crystal, symmetry, method, ΔHf [eV per atom]
tetragonal Nb5IrPt4, P4/mmm, r2SCAN meta-GGA, -0.69
rhombohedral AlB4N4P, R3m, PET-OMat-S (machine-learned potential), -0.70
hexagonal LaPd4Zn6, P-6m2, r2SCAN meta-GGA, -0.51
tetragonal Zr2CuAg, P4mm, r2SCAN meta-GGA, -0.10
orthorhombic Pd3Pt3Al2, Pmmm, r2SCAN meta-GGA, -0.66
triclinic K4SnSiS6, P1, r²SCAN+rVV10, -1.20
Ti4VIr3, Pmmm, r2SCAN meta-GGA, -0.80
monoclinic Ga2TeSeS, Cc, r²SCAN+rVV10, -0.59